crystal; symmetry; case; functional; remark; result; experiment
CsAlP2TeS6; C2; -; r²SCAN+rVV10; -; computed spin-orbit-corrected direct band-gap energy 2.37 eV; -
Cs2PbCo3F12; P-1; -; r²SCAN+U shifted to the HSE06 gap; -; "principal refractive index at 589 nm (axis inclined 18° to c) 1.60; refractive index n at 43° from [100] (λ = 589 nm) 1.72; principal refractive index at 589 nm (20° from b) 1.84"; -
orthorhombic NiSi(001) grown on cubic Ni3Ge(100); -; -; r²SCAN+rVV10; -; "work of separation W_sep 4.63 J/m2; shortest film–substrate distance 2.14 angstrom; Φ(NiSi) − Φ(Ni3Ge) -0.336 eV"; -
tetragonal Cs3Ge2Br7; I4/mmm; -; r²SCAN+rVV10 shifted to the HSE06 gap; -; "n(0) 2.32; high-frequency dielectric constant 5.37; index of refraction at 589 nm 2.70; birefringence Δn at long wavelengths 0.288; birefringence (λ = 589 nm) 0.590; photon energy at which the direct absorption coefficient reaches 1 μm⁻¹ 1.44 eV"; -
rhombohedral Zr3O(0001) grown on orthorhombic Cu3Al(001); -; -; r²SCAN+rVV10; -; "work of separation W_sep 3.65 J/m2; shortest film–substrate distance 2.52 angstrom; Φ(Zr3O) − Φ(Cu3Al) -0.505 eV"; -
Na3Sc(BO3)2; P21/c; -; DFT-r2SCAN; -; "centroid of the Na-projected phonon DOS 179 cm-1; centroid of the Sc-projected phonon DOS 297 cm-1; centroid of the B-projected phonon DOS 901 cm-1; centroid of the O-projected phonon DOS 461 cm-1"; -
YO(OH); P21/m; -; DFT-r2SCAN; -; "average second-order on-site IFC of Y atoms 253 N/m; average second-order on-site IFC of O atoms 269 N/m; average second-order on-site IFC of H atoms 285 N/m"; -
Y4MgMn3O12; P-1; -; r²SCAN+U and HSE06; -; "high-frequency dielectric constant 5.03; vibrational part of the static dielectric constant 12.5; n 2.24; optical birefringence 0.093; reflectivity below the band gap 0.147; electronic polarizability 30.4 Å³ per formula unit"; -
monoclinic Rb4Ge(P2S6)2; C2/c; -; DFT-PBE; -; computed bandgap energy 2.2 eV; Rb4Ge(P2S6)2 (monoclinic): band gap 3.0 eV
cubic VH2(111) grown on rhombohedral LaAlO3(0001); -; -; r²SCAN+rVV10; this method failed a lab check: work of separation; work of separation W_sep 0.51 J/m2; -
orthorhombic Y2NiZn; Amm2; -; HISS; -; lowest optical phonon frequency at Γ (imaginary shown as negative) 74.91 cm-1; -
amorphous Ta2O5–Bi2O3 (61 mol% Ta2O5, 39 mol% Bi2O3); -; -; r²SCAN+rVV10; a learned potential made the glass; "c_v (harmonic, 500 K) 0.308 J/(g K); c_v (harmonic, 600 K) 0.318 J/(g K)"; -
trigonal Au4In2AlSn3; P3m1; -; DFT-r2SCAN; -; "PDOS(E_F) of gold 5d orbitals per eV per atom of Au 0.086; PDOS(E_F) of indium 5s orbitals per eV per atom of In 0.11; PDOS(E_F) of indium 5p orbitals per eV per atom of In 0.26; PDOS(E_F) of aluminum 3p orbitals per eV per atom of Al 0.27; PDOS(E_F) of tin 5s orbitals per eV per atom of Sn 0.094; PDOS(E_F) of tin 5p orbitals per eV per atom of Sn 0.35"; -
monoclinic HfTe3(001) grown on monoclinic Lu2Si2O7(010); -; -; r²SCAN+rVV10; -; "shortest film–substrate distance 3.20 angstrom; interface dipole barrier 0.03 eV"; -
triclinic C17H14Cl2O4; P-1; -; r²SCAN+rVV10; -; "effective mass m_n* for electrons 20° away from the a axis 2.8 mₑ; effective electron mass along a direction 15° from [010] 9.5 mₑ"; -
NbS2H; -; sheet, two layers, turned 180°, S over Nb; rev-vdW-DF2; -; interlayer binding energy of the bilayer 0.342 J/m2; -